We ran r2SCAN+rVV10 on RbSb3Se5 (Pnma) and found that its mh* (∥ c) is 0.99 mₑ, its hole eff. mass (b direction) is 1.1 mₑ and its hole mass along the a-axis is 4.7 mₑ.
We ran r²SCAN on ordered Mg0.4Zn0.6Se0.2S0.8 (I-4m2) and found that its hole effective mass mh* in the (001) plane is 1.2 mₑ and its mh* (∥ c) is 2.0 mₑ.
We ran r2SCAN+rVV10 on C10H12N8S2Zn (C2/c) and found that its hole eff. mass (b direction) is 15 mₑ.
When C11H12N6O3 (Cc) is calculated with r2SCAN+rVV10, the effective mass of holes at 12° to the ab-plane normal is 2.2 mₑ and the mh at 12° to [100] is 7.0 mₑ.
We ran r2SCAN+rVV10 on Ba2BiInTe5 (Cmc21) and found that its mh* (∥ c) is 0.42 mₑ, its hole mass along the a-axis is 0.47 mₑ and its hole eff. mass (b direction) is 22 mₑ.
When C3BiH9 (P-1) is calculated with r2SCAN+rVV10, the mh* (23° from b) is 1.7 mₑ, the hole effective mass at 26° from [111] is 2.2 mₑ and the hole effective mass at 10° from [11−1] is 5.8 mₑ.
We ran r²SCAN on Na2CeCu2Se4 (C2/m) and found that its hole eff. mass (b direction) is 0.39 mₑ, its hole effective mass at 8° from the c axis is 9.3 mₑ and its hole effective mass mh* at 8° from the (100) normal is 39 mₑ.
We ran r²SCAN on Pb2NpO5 (Immm) and found that its hole eff. mass (b direction) is 42 mₑ.
When KNaNbCl6 (P-31c) is calculated with r2SCAN+rVV10, the hole effective mass mh* in the (001) plane is 6.1 mₑ and the mh* (∥ c) is 8.7 mₑ.
When ordered SnSe0.5S1.5 (Pm) is calculated with r2SCAN+rVV10, the hole eff. mass (b direction) is 0.30 mₑ, the hole effective mass mh* at 19° from the (100) normal is 2.2 mₑ and the hole effective mass at 19° from the c axis is 8.5 mₑ.
When Ca5In2As6 (Pbam) is calculated with r2SCAN+rVV10, the mh* (∥ c) is 0.20 mₑ, the hole eff. mass (b direction) is 1.1 mₑ and the hole mass along the a-axis is 11 mₑ.
When ordered CaZr0.25Ti0.75SiO5 (P-1) is calculated with r²SCAN, the hole effective mass mh* at 5° from the (100) normal is 2.0 mₑ, the mh* (7° from b) is 5.5 mₑ and the hole effective mass at 5° from the c axis is 33 mₑ.
When Al2GeSe4 (Cccm) is calculated with r²SCAN, the mh* (∥ c) is 0.30 mₑ, the hole eff. mass (b direction) is 0.63 mₑ and the hole mass along the a-axis is 2.8 mₑ.
We ran r2SCAN+rVV10 on C5H6N2O2S (P-1) and found that its hole effective mass at 4° from [110] is 1.3 mₑ, its hole effective mass at 7° from [1−1−1] is 5.9 mₑ and its hole effective mass at 28° from [1−10] is 42 mₑ.
We ran r2SCAN+U on Li3Al2CrO6 (C2/m) and found that its mh at 12° to [100] is 2.7 mₑ, its effective mass of holes at 12° to the ab-plane normal is 9.3 mₑ and its hole eff. mass (b direction) is 11 mₑ.
We ran r²SCAN on BeP (C2/m) and found that its hole effective mass at 3° from [101] is 0.20 mₑ, its hole eff. mass (b direction) is 0.66 mₑ and its hole effective mass at 3° from [10−1] is 0.69 mₑ.